crystal & space group & method & remark & result \\
\hline
Cu2Al2TeSe3 & C2 & r²SCAN+SOC & - & Seebeck coefficient S (undoped, DOS scattering, 900 K) -741 μV/K \\
PdSrP$_2$O$_7$ & Imma & r²SCAN+SOC & The undoped crystal's own electrons and holes change the coefficient by 10 μV/K or more up to 10¹⁹ per cm³ at 900 K, and the second set's often at heavier doping and lower temperature too. Those values hang on the gap, and on giving electrons and holes the same relaxation time. r2SCAN usually makes a gap too narrow. HSE06 gives these bands a gap of 2.55 eV & Seebeck coefficient S (undoped, DOS scattering, 600 K) 862 μV/K; Seebeck coefficient S (undoped, DOS scattering, 900 K) 624 μV/K \\
BaSb & P-62m & r²SCAN+SOC & The undoped crystal's own electrons and holes change the coefficient by 10 μV/K or more up to 10¹⁹ per cm³ at 600 K and up to 10²⁰ at 900 K, and the second set's often at heavier doping and lower temperature too. Those values, of which some even have their sign reversed, hang on the gap, and on giving electrons and holes the same relaxation time. r2SCAN usually makes a gap too narrow. HSE06 gives these bands a gap of 0.50 eV & Seebeck coefficient S (undoped, DOS scattering, 300 K) -311 μV/K; Seebeck coefficient S (undoped, DOS scattering, 600 K) -189 μV/K; Seebeck coefficient S (undoped, DOS scattering, 900 K) -164 μV/K \\
PtCa$_2$O$_4$ & Pbam & r²SCAN+SOC & The undoped crystal's own electrons and holes change the coefficient by 10 μV/K or more up to 10¹⁸ per cm³ at 900 K, and the second set's often at heavier doping and lower temperature too. Those values hang on the gap, and on giving electrons and holes the same relaxation time. r2SCAN usually makes a gap too narrow. HSE06 gives these bands a gap of 2.85 eV & Seebeck coefficient S (undoped, DOS scattering, 900 K) -257 μV/K \\
GeP$_7$ & P2$_1$/c & r²SCAN+SOC & The undoped crystal's own electrons and holes change the coefficient by 10 μV/K or more up to 10¹⁹ per cm³ at 900 K, and the second set's often at heavier doping and lower temperature too. Those values hang on the gap, and on giving electrons and holes the same relaxation time. r2SCAN usually makes a gap too narrow. HSE06 gives these bands a gap of 1.12 eV & Seebeck coefficient S (undoped, DOS scattering, 600 K) 511 μV/K; Seebeck coefficient S (undoped, DOS scattering, 900 K) 366 μV/K \\
NiTa$_2$S$_5$ & Cmcm & r²SCAN+SOC & The undoped crystal's own electrons and holes change the coefficient by 10 μV/K or more up to 10²⁰ per cm³ at 300 K, up to 10²⁰ at 600 K and up to 10²¹ at 900 K, and the second set's often at heavier doping and lower temperature too. Those values, of which some even have their sign reversed, hang on the gap, and on giving electrons and holes the same relaxation time. r2SCAN usually makes a gap too narrow. HSE06 gives these bands a gap of 0.46 eV & Seebeck coefficient S (undoped, DOS scattering, 300 K) 73 μV/K; Seebeck coefficient S (undoped, DOS scattering, 600 K) 43 μV/K; Seebeck coefficient S (undoped, DOS scattering, 900 K) 10 μV/K \\
Ag2SiTe2Se & Cmc21 & r²SCAN+SOC & The undoped crystal's own electrons and holes change the coefficient by 10 μV/K or more up to 10¹⁸ per cm³ at 600 K and up to 10¹⁹ at 900 K, and the second set's often at heavier doping and lower temperature too. Those values hang on the gap, and on giving electrons and holes the same relaxation time. r2SCAN usually makes a gap too narrow. HSE06 gives these bands a gap of 1.03 eV & Seebeck coefficient S (undoped, DOS scattering, 600 K) -523 μV/K; Seebeck coefficient S (undoped, DOS scattering, 900 K) -351 μV/K \\
ordered AgInTe$_{1.5}$S$_{0.5}$ & C2 & HSE06+SOC & - & Seebeck coefficient S (undoped, DOS scattering, 600 K) -789 μV/K; Seebeck coefficient S (undoped, DOS scattering, 900 K) -526 μV/K \\
TiHf$_2$Mg$_3$N$_6$ & C2/m & HSE06+SOC & - & Seebeck coefficient S (undoped, DOS scattering, 900 K) -448 μV/K \\
ordered CdTe$_{0.2}$S$_{0.8}$ & R3m & HSE06+SOC & - & Seebeck coefficient S (undoped, DOS scattering, 300 K) -489 μV/K; Seebeck coefficient S (undoped, DOS scattering, 600 K) -266 μV/K; Seebeck coefficient S (undoped, DOS scattering, 900 K) -196 μV/K \\
ordered Cd$_{0.5}$Zn$_{0.5}$Se & Cm & r²SCAN+SOC & - & Seebeck coefficient S (undoped, DOS scattering, 900 K) -701 μV/K \\
HfRu$_2$Si & Fm-3m & r²SCAN+SOC & The undoped crystal's own electrons and holes change the coefficient by 10 μV/K or more up to 10¹⁹ per cm³ at 600 K and up to 10¹⁹ at 900 K, and the second set's often at heavier doping and lower temperature too. Those values hang on the gap, and on giving electrons and holes the same relaxation time. HSE06 gives these bands a gap of 0.80 eV & Seebeck coefficient S (undoped, DOS scattering, 300 K) 463 μV/K; Seebeck coefficient S (undoped, DOS scattering, 600 K) 236 μV/K; Seebeck coefficient S (undoped, DOS scattering, 900 K) 173 μV/K \\